DFT results

r²SCAN run on GaRbTe2 [C2/c] finished: electronic part of the relative permittivity at the r²SCAN level = 5.49
r²SCAN run on stannite CZGS [I-42m] finished: electronic part of the relative permittivity at the r²SCAN level = 7.87 [experiment: Cu2ZnGeS4 (phase not stated): electronic permittivity = 6.3 (Sellmeier extrapolation to infinite wavelength, spectroscopic ellipsometry)]
r²SCAN run on AlCd2CuS4 [I-4] finished: electronic part of the relative permittivity at the r²SCAN level = 5.91